Computed values

Sr2SnBiN (P4/mmm, no. 123) by r2SCAN+rVV10 => G 33.5 GPa, Young's modulus (Y) 83.5 GPa, transverse contraction ratio 0.25, crystallographic density D_x 6.63 g/cm3, B 55.0 GPa, A^U 0.13
Cs2CoF6 (Fm-3m, no. 225) by r2SCAN+U => G 7.2 GPa, Young's modulus (Y) 19.3 GPa, transverse contraction ratio 0.33, crystallographic density D_x 4.13 g/cm3, B 19.3 GPa, A^U 0.04
Chevrel-phase NaMo6Se8 by LDA => G 18 GPa, Young's modulus (Y) 49 GPa
MgIrPdZn (F-43m, no. 216) by r2SCAN => G 70.7 GPa, Young's modulus (Y) 185 GPa, transverse contraction ratio 0.31, crystallographic density D_x 11.3 g/cm3, B 162 GPa, A^U 0.89
Sc2Rh3Al (Cmmm, no. 65) by r2SCAN => G 75.6 GPa, Young's modulus (Y) 197 GPa, transverse contraction ratio 0.30, crystallographic density D_x 7.66 g/cm3, B 167 GPa, A^U 0.11
Ba5Sb2O2 (C2/m, no. 12) by r2SCAN => G 16 GPa, Young's modulus (Y) 40 GPa
La2Co2AlC (Immm) by r2SCAN => G 31 GPa, Young's modulus (Y) 83 GPa
La2AgAl7 (P4mm) by r2SCAN => G 45.8 GPa, Young's modulus (Y) 115 GPa, transverse contraction ratio 0.25, crystallographic density D_x 4.51 g/cm3, B 77.1 GPa, A^U 0.18
Ba2AgSbO6 (I4/m, no. 87) by r2SCAN => G 43.3 GPa, Young's modulus (Y) 115 GPa, transverse contraction ratio 0.33, crystallographic density D_x 6.83 g/cm3, B 108 GPa, A^U 1.6
Ta3Nb5 (P4/mmm, no. 123) by r2SCAN => G 41.2 GPa, Young's modulus (Y) 115 GPa, transverse contraction ratio 0.40, crystallographic density D_x 11.6 g/cm3, B 184 GPa, A^U 0.35
LiH3As2O7 (C2/m, no. 12) by r2SCAN => G 25.4 GPa, Young's modulus (Y) 63.6 GPa, transverse contraction ratio 0.25, crystallographic density D_x 3.38 g/cm3, B 42.0 GPa, A^U 1.2
YAl3O6 (C2/c, no. 15) by r2SCAN => G 90.0 GPa, Young's modulus (Y) 230 GPa, transverse contraction ratio 0.28, crystallographic density D_x 4.14 g/cm3, B 170 GPa, A^U 0.28
MgIn2S4 (I-42m, no. 121) by r2SCAN+rVV10 => G 17.6 GPa, Young's modulus (Y) 45.5 GPa, transverse contraction ratio 0.30, crystallographic density D_x 3.65 g/cm3, B 36.6 GPa, A^U 2.3; vs lab value: MgIn2S4 (spinel, Fd-3m): density = 4.132 g/cm³ (X-ray density)
RbInF4·2H2O (C2/c, no. 15) by r2SCAN => G 9.7 GPa, Young's modulus (Y) 25.7 GPa, transverse contraction ratio 0.32, crystallographic density D_x 3.46 g/cm3, B 21.8 GPa, A^U 1.1
tetragonal spinel Mn2TiO4 by r2SCAN+U => G 54.9 GPa, Young's modulus (Y) 147 GPa, transverse contraction ratio 0.34, crystallographic density D_x 4.51 g/cm3, B 155 GPa, A^U 0.64; vs lab value: density = 4.49 g/cm³ (α, slowly cooled)
Y4Mg3Cu (P4/mmm, no. 123) by r2SCAN => G 26.1 GPa, Young's modulus (Y) 66.3 GPa, transverse contraction ratio 0.27, crystallographic density D_x 3.95 g/cm3, B 48.0 GPa, A^U 1.4
TiV2Cr (Immm, no. 71) by r2SCAN => G 54.3 GPa, Young's modulus (Y) 139 GPa, transverse contraction ratio 0.28, crystallographic density D_x 5.94 g/cm3, B 102 GPa, A^U 0.24
BaScSe3 (C2/m) by r2SCAN+rVV10 => G 19.0 GPa, Young's modulus (Y) 48.8 GPa, transverse contraction ratio 0.29, crystallographic density D_x 4.78 g/cm3, B 34.3 GPa, A^U 1.2
As2Te3O11 (P-1) by r2SCAN+rVV10 => G 20.8 GPa, Young's modulus (Y) 52.7 GPa, transverse contraction ratio 0.27, crystallographic density D_x 5.07 g/cm3, B 31.3 GPa, A^U 4.8
KNaRuOsO6 (P6_3mc, no. 186) by r2SCAN+rVV10 => G 48 GPa, Young's modulus (Y) 126 GPa
ZrTa2Te6 (C2/m) by r2SCAN+rVV10 => G 22.4 GPa, Young's modulus (Y) 54.4 GPa, transverse contraction ratio 0.22, crystallographic density D_x 7.93 g/cm3, B 28.9 GPa, A^U 1.6
henmilite (Ca2Cu[B(OH)4]2(OH)4) (P-1) by r2SCAN+rVV10 => G 24 GPa, Young's modulus (Y) 62 GPa
RaSnO3 (Pm-3m, no. 221) by r2SCAN => G 99.6 GPa, Young's modulus (Y) 245 GPa, transverse contraction ratio 0.23, crystallographic density D_x 8.93 g/cm3, B 152 GPa, A^U 0.04
Pd (R-3m, no. 166) by r2SCAN => G 55.3 GPa, Young's modulus (Y) 151 GPa, transverse contraction ratio 0.36, crystallographic density D_x 11.8 g/cm3, B 184 GPa, A^U 0.53; vs lab value: Pd (Fm-3m): shear modulus = 48 GPa (polycrystal, 298 K), Young's modulus = 121 GPa (isotropic mean value); Pd (cubic, Fm-3m): density = 12 g/cm³ (293 K); Pd (fcc, Fm-3m): Poisson's ratio = 0.39 (298 K, annealed), bulk modulus = 190.9 GPa